Simulation summary

1. MgYNi₂Si₂ (P3̄m1, trigonal): MACE-MPA-0 (machine-learned potential) unit-cell volume 95.00 Å³, number of formula units Z 1
2. KCuCrO4F (Pna21): r2SCAN unit-cell volume 950.4 Å³, number of atoms in the cell 64, volume per atom 14.85 Å³
3. Cu₂ZnSnTe₂S₂ (C2, monoclinic): r²SCAN+rVV10 unit-cell volume 376.8 Å³, number of formula units Z 2
4. GeBiSbTe₄ (P2, monoclinic): PET-OMat-S (machine-learned potential) unit-cell volume 481.4 Å³, number of atoms in the cell 14
5. BeCdZn₃Se₅ (Imm2, orthorhombic): r2SCAN unit-cell volume (20 atoms) 453.3 Å³
6. PdPtSe₄ (Pca2₁, orthorhombic): PBEsol unit-cell volume (Z = 4) 462.1 Å³
7. RbBaAs (P6₃/mmc, hexagonal): PET-OMat-S (machine-learned potential) unit-cell volume (Z = 2) 215.9 Å³, volume per atom 35.98 Å³
8. Sc₃AsS₂ (P3̄m1, trigonal): PET-OMat-S (machine-learned potential) unit-cell volume (Z = 1) 112.4 Å³, volume per atom 18.74 Å³
9. IrPt2 (Immm): PBE unit-cell volume 91.42 Å³, number of atoms in the cell 6
10. sulvanite-type Cu3VTe4 (P-43m): r2SCAN unit-cell volume 205.9 Å³, number of formula units Z 1, volume per atom 25.74 Å³
11. Li₂Ag₃OsO₆ (C2/m, monoclinic): r2SCAN unit-cell volume 287.0 Å³, number of atoms in the cell 24
12. Ba₂V₄Te₃O₁₈ (C2/c, monoclinic): PBE (remark: it relaxed far from the starting structure) unit-cell volume 1757 Å³, number of atoms in the cell 108, volume per atom 16.27 Å³
13. Ti₂MnRh₂CoAl₂ (P4̄m2, tetragonal): PET-OMat-S (machine-learned potential) unit-cell volume (Z = 1) 107.1 Å³
14. Tl₂GeI₄ (Pbca, orthorhombic): r²SCAN+rVV10 unit-cell volume (28 atoms) 1130 Å³
15. Lu₂Si₂Se₇ (C2/m, monoclinic): r2SCAN unit-cell volume (22 atoms) 605.8 Å³
16. Au2In2CuSb (R3m): r2SCAN unit-cell volume (hexagonal axes) 400.9 Å³, number of atoms in the cell 18